First-principles data

1. Ag5AuZn2 (Pbam): r2SCAN meta-GGA bare Drude plasma energy 7.15 eV, smallest principal Drude plasma energy ħω_p 6.97 eV, localized surface plasmon resonance quality factor −ε1/ε2 at 633 nm 3.9, absorptance averaged over the solar spectrum in the opaque limit 15 %, fraction of daylight transmitted by a 10-nm-thick film 44 %, hyperbolic window width 0.00 eV
2. LaTa2O6 (C2/m): r2SCAN meta-GGA bare Drude plasma energy 2.38 eV, smallest principal Drude plasma energy ħω_p 0.05 eV, lowest volume plasmon energy Ep 2.00 eV, interband transition threshold 4.92 eV, energy width of the transparent range above the plasmon 2.92 eV, absorptance averaged over the solar spectrum in the opaque limit 71 %
3. Y2Rh3PtIn2 (P3m1): r2SCAN meta-GGA bare Drude plasma energy 3.78 eV, smallest principal Drude plasma energy ħω_p 3.07 eV, lowest volume plasmon energy Ep 12.07 eV, localized surface plasmon resonance quality factor −ε1/ε2 at 633 nm 0.30, absorptance averaged over the solar spectrum in the opaque limit 39 %, fraction of daylight transmitted by a 10-nm-thick film 27 %
4. LaCoGa4 (Cmcm): r2SCAN meta-GGA bare Drude plasma energy 4.25 eV, smallest principal Drude plasma energy ħω_p 2.70 eV, lowest volume plasmon energy Ep 14.19 eV, localized surface plasmon resonance quality factor −ε1/ε2 at 633 nm 0.07, absorptance averaged over the solar spectrum in the opaque limit 37 %, fraction of daylight transmitted by a 10-nm-thick film 18 %
5. Co₂Ni₉Zn intermetallic (No. 123): r2SCAN meta-GGA bare Drude plasma energy 5.99 eV, smallest principal Drude plasma energy ħω_p 5.58 eV, lowest volume plasmon energy Ep 11.26 eV, localized surface plasmon resonance quality factor −ε1/ε2 at 633 nm 0.53, absorptance averaged over the solar spectrum in the opaque limit 28 %, fraction of daylight transmitted by a 10-nm-thick film 18 %
6. yttrium ruthenium aluminum boride YRu₂Al₂B (No. 123): r2SCAN meta-GGA bare Drude plasma energy 3.91 eV, smallest principal Drude plasma energy ħω_p 3.74 eV, lowest volume plasmon energy Ep 7.16 eV, absorptance averaged over the solar spectrum in the opaque limit 51 %, fraction of daylight transmitted by a 10-nm-thick film 41 %, hyperbolic window width 0.00 eV
7. scandium silver germanide Sc₃Ag₄Ge₄ (No. 71): r2SCAN meta-GGA bare Drude plasma energy 2.88 eV, smallest principal Drude plasma energy ħω_p 2.01 eV, lowest volume plasmon energy Ep 14.38 eV, absorptance averaged over the solar spectrum in the opaque limit 48 %, fraction of daylight transmitted by a 10-nm-thick film 20 %, hyperbolic window width 0.00 eV
8. MgNi₄Sn intermetallic (No. 216): r2SCAN meta-GGA bare Drude plasma energy 4.15 eV, lowest volume plasmon energy Ep 15.42 eV, localized surface plasmon resonance quality factor −ε1/ε2 at 633 nm 0.61, absorptance averaged over the solar spectrum in the opaque limit 35 %, fraction of daylight transmitted by a 10-nm-thick film 33 %, average interband ε₂ between 800 and 2500 nm 50
9. yttrium rhodium silicide YRh₂Si (No. 194): r2SCAN meta-GGA bare Drude plasma energy 3.23 eV, smallest principal Drude plasma energy ħω_p 1.82 eV, lowest volume plasmon energy Ep 18.47 eV, localized surface plasmon resonance quality factor −ε1/ε2 at 633 nm 0.17, absorptance averaged over the solar spectrum in the opaque limit 38 %, fraction of daylight transmitted by a 10-nm-thick film 23 %
10. vanadium silicide V₂Si (No. 62): r2SCAN meta-GGA bare Drude plasma energy 3.29 eV, smallest principal Drude plasma energy ħω_p 2.83 eV, lowest volume plasmon energy Ep 21.21 eV, absorptance averaged over the solar spectrum in the opaque limit 42 %, fraction of daylight transmitted by a 10-nm-thick film 18 %, hyperbolic window width 0.00 eV
11. Ta3RuN (Cmcm): r2SCAN meta-GGA bare Drude plasma energy 3.77 eV, smallest principal Drude plasma energy ħω_p 2.95 eV, lowest volume plasmon energy Ep 15.29 eV, absorptance averaged over the solar spectrum in the opaque limit 41 %, fraction of daylight transmitted by a 10-nm-thick film 18 %, hyperbolic window width 0.00 eV
12. Sc6RhAl5 (Cmmm): r2SCAN meta-GGA bare Drude plasma energy 2.23 eV, smallest principal Drude plasma energy ħω_p 2.02 eV, lowest volume plasmon energy Ep 14.50 eV, localized surface plasmon resonance quality factor −ε1/ε2 at 633 nm 0.01, absorptance averaged over the solar spectrum in the opaque limit 43 %, fraction of daylight transmitted by a 10-nm-thick film 22 %